DFT results

Formula & Space group & Functional & Result \\
\hline
TiSc₃ & P6₃/mmc & r2SCAN & shortest Sc–Ti distance 3.13 angstrom \\
Ac₂SrH₄S₂ & I4/mmm & r2SCAN & effective mass of electrons in the (001) plane 0.69 mₑ; me* along c 9.7 mₑ \\